{"formula": "Ag₂NiGeS₄", "sg": "No. 82", "xc": "r²SCAN+rVV10", "remark": "doubtful: the run may have ended in a false, metastable or unconverged electronic or spin state", "density of states within about 0.2 eV of the Fermi energy [states/eV per atom]": 0.398, "spin polarization near the Fermi level [%]": -99.04}
{"formula": "MnPd6Cu", "sg": "P4/mmm", "xc": "r2SCAN", "bulk modulus [GPa]": 169}
{"formula": "TiGeO₄", "sg": "No. 141", "xc": "MS2", "remark": "doubtful", "hole effective mass (harmonic mean over directions) [m_0]": 1.378}
{"formula": "Ba₂Pd₃InGa₄", "sg": "No. 115", "xc": "r2SCAN", "(ρλ)_max (worst transport axis) [×10⁻¹⁶ Ω m²]": 32.1}
{"formula": "Ca₈BiPTe₄Br₂", "sg": "No. 21", "xc": "PET-OMat-S (machine-learned potential)", "cell volume per atom [Å³ per atom]": 31.2}
{"formula": "Ag₂ZnSiTe₄", "sg": "No. 121", "case": "(103) surface", "xc": "r²SCAN+rVV10", "surface formation energy [J m⁻²]": 0.47}
{"formula": "TiNbMo₄", "sg": "No. 65", "xc": "r2SCAN", "C44 [GPa]": 82.8, "C55 [GPa]": 144, "C66 [GPa]": 84.7}
{"formula": "RaPb₂(CO₃)₂F₂", "sg": "No. 166", "xc": "r²SCAN+rVV10", "electron effective mass m* [m_0]": 1.30}
{"formula": "Ca₂SnO₄", "sg": "No. 55", "case": "(111) surface, top layer 2 O, then CaO, from the bulk band edges", "xc": "r2SCAN", "surface ionization potential [eV]": 5.54}
{"formula": "Hf₃N₄", "sg": "No. 12", "case": "at 600 K", "xc": "r2SCAN", "ω at 50% κph accumulation [1/cm]": 80, "ω at 90% κph accumulation [1/cm]": 234}
{"formula": "ZrCl", "sg": "No. 166", "case": "p-type transport", "xc": "HSE06 + SOC", "max. power factor/τ (T = 300 K) [×10¹⁰ W/(m K² s)]": 1.6, "max. power factor/τ (T = 600 K) [×10¹⁰ W/(m K² s)]": 3.2, "max. power factor/τ (T = 900 K) [×10¹⁰ W/(m K² s)]": 4.4}
{"formula": "Ga(IO₃)₃", "sg": "No. 173", "xc": "r2SCAN", "mean vibrational wavenumber of the Ga sublattice [1/cm]": 222, "mean vibrational wavenumber of the I sublattice [1/cm]": 194, "mean vibrational wavenumber of the O sublattice [1/cm]": 425}
{"formula": "Sr₂MgPt₂Sn₃", "sg": "No. 8", "xc": "r2SCAN", "cell volume per atom [Å³ per atom]": 24.6}
{"formula": "Ba₂Zr₃O₈", "sg": "No. 12", "xc": "r2SCAN", "ωLO,max [1/cm]": 649}
{"formula": "Mg₆HfO₈", "sg": "No. 225", "case": "electrons as charge carriers", "xc": "HSE06 + SOC", "max. power factor/τ (T = 300 K) [×10¹⁰ W/(m K² s)]": 2.5, "max. power factor/τ (T = 600 K) [×10¹⁰ W/(m K² s)]": 7.0, "max. power factor/τ (T = 900 K) [×10¹⁰ W/(m K² s)]": 13}
{"formula": "copper monotelluride (001)/Ge₂ON₂ (110) contact", "xc": "r²SCAN+rVV10 with HSE06 band edges", "remark": "this method failed a lab check: a barrier's change between two metals on one substrate", "Ec − EF at the interface [eV]": 2.26, "EF − Ev at the interface [eV]": 2.20}